We ran PBE on La$_2$O$_5$C (Cmcm, No. 63) and found that its conventional cell volume (Z = 4) is 468.2 Å³.

We ran HSE06 on orthorhombic WMnO4 (Cmmm, #65) and found that its conventional cell volume (12 atoms) is 140.1 Å³.

We ran r2SCAN+rVV10 on KRb3Cl4F4 (Amm2) and found that its conventional cell volume (24 atoms) is 560.1 Å³.

When Ir$_3$Sc$_4$ (R-3m, No. 166) is calculated with SevenNet-0 (machine-learned potential), the conventional cell volume (hexagonal axes) is 404.0 Å³ and the number of atoms in the cell is 21.

We ran LAK on RuTa$_3$ (Pm-3n, No. 223) and found that its conventional cell volume (Z = 2) is 140.9 Å³ and its volume per atom is 17.62 Å³.

We ran EAM (force field) on Cu$_3$NiPt (Imm2, No. 44) and found that its conventional cell volume is 117.5 Å³ and its number of atoms in the cell is 10.

When rhombohedral Na2ScO6I (R-3, #148) is calculated with r2SCAN+D3(BJ), the conventional cell volume (hexagonal axes) is 345.6 Å³ and the number of formula units Z is 3.

When TiTaNb2 (P4mm) is calculated with r2SCAN, the conventional cell volume is 71.03 Å³, the number of formula units Z is 1 and the volume per atom is 17.76 Å³.

We ran PW91 on Zn$_6$Sr$_3$Sb$_2$As$_4$ (C2/m, No. 12) and found that its conventional cell volume is 740.2 Å³ and its number of atoms in the cell is 30.

We ran PBEsol on fcc Cu and found that its conventional cell volume (4 atoms) is 45.28 Å³ and its volume per atom is 11.32 Å³.

We ran PBEsol on Bi$_2$InSr (P4/mmm, No. 123) and found that its conventional cell volume (4 atoms) is 119.9 Å³ and its volume per atom is 29.97 Å³.

We ran r2SCAN on Ca2Fe2TaN5 (Cmc21) and found that its conventional cell volume is 552.8 Å³, its number of formula units Z is 4 and its volume per atom is 13.82 Å³.

When D022 Pt$_3$V is calculated with revPBE, the conventional cell volume (Z = 2) is 121.4 Å³ and the volume per atom is 15.18 Å³.

When wurtzite AlP is calculated with GFN1-xTB (tight binding), the conventional cell volume is 86.02 Å³, the number of atoms in the cell is 4 and the volume per atom is 21.50 Å³.

We ran MACE-MPA-0 (machine-learned potential) on Pt$_5$La (P6/mmm, No. 191) and found that its conventional cell volume is 114.5 Å³ and its number of atoms in the cell is 6.

When Ta4RuAu (P4/mmm) is calculated with rMS-RPBEl, the conventional cell volume (6 atoms) is 102.6 Å³.

We ran r2SCAN on BaAu5 (P6/mmm) and found that its conventional cell volume (Z = 1) is 133.5 Å³ and its volume per atom is 22.25 Å³.

We ran PBEsol on BiAgSrBa (F-43m, No. 216) and found that its conventional cell volume (Z = 4) is 532.4 Å³.

When CsYTiSe4 (P21/m) is calculated with r2SCAN+rVV10, the conventional cell volume (Z = 2) is 436.0 Å³.

When Cd$_2$SnSiBi$_4$ (I-4, No. 82) is calculated with r2SCAN, the conventional cell volume is 574.6 Å³ and the number of formula units Z is 2.

We ran r2SCAN+rVV10 on PO$_2$F (P2$_1$2$_1$2$_1$, No. 19) and found that its conventional cell volume is 194.2 Å³ and its number of atoms in the cell is 16.

We ran r2SCAN on Ti2CoAl (F-43m) (remark: doubtful) and found that its conventional cell volume (Z = 4) is 229.9 Å³ and its volume per atom is 14.37 Å³.

When Mg$_3$Sr$_3$Sb$_4$ (I-43d, No. 220) is calculated with r2SCAN, the conventional cell volume is 1220 Å³ and the number of atoms in the cell is 40.

When WTiLiO$_5$ (Amm2, No. 38) is calculated with PBEsol, the conventional cell volume is 371.0 Å³ and the number of formula units Z is 4.

When CuSeCN (P6$_3$mc, No. 186) is calculated with r2SCAN+rVV10, the conventional cell volume is 153.3 Å³, the number of formula units Z is 2 and the volume per atom is 19.16 Å³.

We ran r2SCAN+rVV10 on CuAcTeSe (P2$_1$/c, No. 14) and found that its conventional cell volume (16 atoms) is 423.5 Å³.

We ran PBE on Ta3CP2 (R32) and found that its conventional cell volume (hexagonal axes, Z = 3) is 262.5 Å³.

When zincblende FeN (F-43m, No. 216) is calculated with PET-MAD-S 1.6 (machine-learned potential), the conventional cell volume is 73.49 Å³ and the number of formula units Z is 4.

When Co$_2$Eu$_2$I (P6$_3$/mmc, No. 194) is calculated with r2SCAN, the conventional cell volume (10 atoms) is 254.7 Å³.

When Na2CdZn2O4 (C2/m) is calculated with r2SCAN, the conventional cell volume is 240.3 Å³, the number of atoms in the cell is 18 and the volume per atom is 13.35 Å³.

We ran r2SCAN on Au$_3$CuY$_2$Ca$_2$Si$_4$ (P-3m1, No. 164) and found that its conventional cell volume (24 atoms) is 501.6 Å³.

When Sr3Mg2Zn9 (Immm) is calculated with r2SCAN, the conventional cell volume (28 atoms) is 586.0 Å³ and the volume per atom is 20.93 Å³.